Computed values

1. Rb₂N₃I (space group #127): r²SCAN shifted to the HSE06 gap with spin–orbit coupling refractive index extrapolated to infinite wavelength 1.77, electronic contribution to the dielectric constant 3.13, refractive index at 589 nm 1.81, long-wavelength birefringence 0.190, Δn(589 nm) 0.212, Abbe no. 29
2. LiVO₄C (space group #14): r²SCAN+U shifted to the HSE06 gap refractive index extrapolated to infinite wavelength 1.86, electronic contribution to the dielectric constant 3.45, refractive index at 589 nm 1.92, long-wavelength birefringence 0.107, Δn(589 nm) 0.103, Abbe no. 14
3. C₂₆H₃₀N₄O₉ (space group #5): r²SCAN+rVV10 shifted to the HSE06 gap refractive index extrapolated to infinite wavelength 1.71, electronic contribution to the dielectric constant 2.93, refractive index at 589 nm 1.76, long-wavelength birefringence 0.173, Δn(589 nm) 0.218, Abbe no. 20
4. MgCoCl4 (space group P2/m): r²SCAN+U+rVV10 shifted to the HSE06 gap refractive index extrapolated to infinite wavelength 1.79, electronic contribution to the dielectric constant 3.19, refractive index at 589 nm 1.81, long-wavelength birefringence 0.044, Δn(589 nm) 0.048, Abbe no. 42
5. CuRb₃O₂ (space group #14): r²SCAN shifted to the HSE06 gap refractive index extrapolated to infinite wavelength 1.77, electronic contribution to the dielectric constant 3.13, refractive index at 589 nm 1.82, long-wavelength birefringence 0.020, Δn(589 nm) 0.024, Abbe no. 19
6. Pb₃Te₂S (space group #71): r²SCAN+rVV10 shifted to the HSE06 gap refractive index extrapolated to infinite wavelength 4.40, electronic contribution to the dielectric constant 19.4, refractive index at 589 nm 6.35, long-wavelength birefringence 0.036, Δn(589 nm) 0.641, threshold energy for direct absorption of 1 per micrometer 1.20 eV
7. gamma-cobalt metavanadate: r²SCAN+U shifted to the HSE06 gap refractive index extrapolated to infinite wavelength 2.42, electronic contribution to the dielectric constant 5.85, refractive index at 589 nm 2.59, long-wavelength birefringence 0.172, Δn(589 nm) 0.229, Abbe no. 9.4
8. Er₂SiO₄S (space group #64): r²SCAN shifted to the HSE06 gap refractive index extrapolated to infinite wavelength 2.01, electronic contribution to the dielectric constant 4.05, refractive index at 589 nm 2.06, long-wavelength birefringence 0.055, Δn(589 nm) 0.057, Abbe no. 31
9. CuTiF6 (space group P-1): r²SCAN shifted to the HSE06 gap refractive index extrapolated to infinite wavelength 1.56, electronic contribution to the dielectric constant 2.45, refractive index at 589 nm 1.58, long-wavelength birefringence 0.050, Δn(589 nm) 0.053, Abbe no. 52
10. C₁₃H₁₁N (space group #7): r²SCAN+rVV10 shifted to the HSE06 gap refractive index extrapolated to infinite wavelength 1.93, electronic contribution to the dielectric constant 3.72, refractive index at 589 nm 2.07, long-wavelength birefringence 0.654, Δn(589 nm) 0.905, threshold energy for direct absorption of 1 per micrometer 3.19 eV
11. Pt₂CdNa₂O₆ (space group #12): r²SCAN shifted to the HSE06 gap refractive index extrapolated to infinite wavelength 2.21, electronic contribution to the dielectric constant 4.89, refractive index at 589 nm 2.31, long-wavelength birefringence 0.294, Δn(589 nm) 0.347, Abbe no. 16
12. LaGaF (space group R-3m): r²SCAN shifted to the HSE06 gap refractive index extrapolated to infinite wavelength 3.73, electronic contribution to the dielectric constant 13.9, refractive index at 589 nm 3.90, long-wavelength birefringence 0.117, Δn(589 nm) 2.202, threshold energy for direct absorption of 1 per micrometer 1.28 eV
13. MnLiKBr₄ (space group #11): r²SCAN+U+rVV10 shifted to the HSE06 gap refractive index extrapolated to infinite wavelength 1.75, electronic contribution to the dielectric constant 3.08, refractive index at 589 nm 1.79, long-wavelength birefringence 0.042, Δn(589 nm) 0.045, Abbe no. 32
14. Co₂MgF₆ (space group #146): r²SCAN+U shifted to the HSE06 gap refractive index extrapolated to infinite wavelength 1.47, electronic contribution to the dielectric constant 2.15, refractive index at 589 nm 1.47, long-wavelength birefringence 0.003, Δn(589 nm) 0.003, Abbe no. 76
15. PaLiF₆ (space group #148): r²SCAN shifted to the HSE06 gap refractive index extrapolated to infinite wavelength 1.52, electronic contribution to the dielectric constant 2.31, refractive index at 589 nm 1.53, long-wavelength birefringence 0.001, Δn(589 nm) 0.001, Abbe no. 67
16. ordered Cs₀.₅Rb₀.₅TlF₂ (space group #10): r²SCAN shifted to the HSE06 gap refractive index extrapolated to infinite wavelength 1.74, electronic contribution to the dielectric constant 3.03, refractive index at 589 nm 1.78, long-wavelength birefringence 0.018, Δn(589 nm) 0.024, Abbe no. 28
17. BiAlSCl4 (space group I-4): r²SCAN shifted to the HSE06 gap with spin–orbit coupling refractive index extrapolated to infinite wavelength 2.08, electronic contribution to the dielectric constant 4.32, refractive index at 589 nm 2.19, long-wavelength birefringence 0.019, Δn(589 nm) 0.028, threshold energy for direct absorption of 1 per micrometer 2.91 eV
18. C10H18BrNO4S (space group P21): r²SCAN+rVV10 shifted to the HSE06 gap refractive index extrapolated to infinite wavelength 1.64, electronic contribution to the dielectric constant 2.68, refractive index at 589 nm 1.65, long-wavelength birefringence 0.037, Δn(589 nm) 0.039, Abbe no. 60
19. RaBe2P2 (space group I4/mmm): r²SCAN shifted to the HSE06 gap refractive index extrapolated to infinite wavelength 3.00, electronic contribution to the dielectric constant 9.03, refractive index at 589 nm 3.18, long-wavelength birefringence 0.115, Δn(589 nm) 0.225, threshold energy for direct absorption of 1 per micrometer 1.18 eV
20. HfRb₂BrCl₅ (space group #107): r²SCAN+rVV10 shifted to the HSE06 gap refractive index extrapolated to infinite wavelength 1.78, electronic contribution to the dielectric constant 3.17, refractive index at 589 nm 1.81, long-wavelength birefringence 0.017, Δn(589 nm) 0.021, Abbe no. 31
21. TaSrF₆ (space group #166): r²SCAN shifted to the HSE06 gap refractive index extrapolated to infinite wavelength 1.40, electronic contribution to the dielectric constant 1.95, refractive index at 589 nm 1.42, long-wavelength birefringence 0.001, Δn(589 nm) 0.012, threshold energy for direct absorption of 1 per micrometer 2.39 eV
22. Li₆NBrCl₂ (space group #12): r²SCAN shifted to the HSE06 gap refractive index extrapolated to infinite wavelength 1.75, electronic contribution to the dielectric constant 3.07, refractive index at 589 nm 1.80, long-wavelength birefringence 0.035, Δn(589 nm) 0.040, Abbe no. 21
23. Cu₅LiBr₁₂ (space group #12): r²SCAN+rVV10 shifted to the HSE06 gap refractive index extrapolated to infinite wavelength 3.10, electronic contribution to the dielectric constant 9.64, refractive index at 589 nm 2.33, long-wavelength birefringence 1.757, Δn(589 nm) 0.549, threshold energy for direct absorption of 1 per micrometer 0.62 eV
24. SrLi₄N₂ (space group #141): r²SCAN shifted to the HSE06 gap refractive index extrapolated to infinite wavelength 2.29, electronic contribution to the dielectric constant 5.23, refractive index at 589 nm 2.68, long-wavelength birefringence 0.077, Δn(589 nm) 0.310, threshold energy for direct absorption of 1 per micrometer 2.10 eV